We ran r²SCAN on the Zn-Bi compound Zn<sub>12</sub>Bi (space group I4/mmm) and found that its unscreened plasma energy of free electrons is 6.83 eV, its least unscreened plasma energy over polarisations is 6.71 eV, its lowest plasmon is 12.12 eV, its plasmonic quality −ε1/ε2 at 633 nm is 1.4, its sunlight absorbed by an opaque piece is 14 % and its daylight through a 10 nm film is 10 %. We ran r²SCAN on the Sr-Ag-Al compound Sr<sub>2</sub>AgAl<sub>3</sub> (space group Cm) and found that its unscreened plasma energy of free electrons is 3.51 eV, its least unscreened plasma energy over polarisations is 2.56 eV, its lowest plasmon is 11.70 eV, its sunlight absorbed by an opaque piece is 42 %, its daylight through a 10 nm film is 23 % and its width of hyperbolic range is 0.00 eV.